| Crystal | Method | Remark | W<sub>sep</sub> [J m-2] |
|---|---|---|---|
| Ag(111) on a K<sub>3</sub>As(0001) substrate | r2SCAN+rVV10 | this method failed a lab check: work of separation | 0.721 |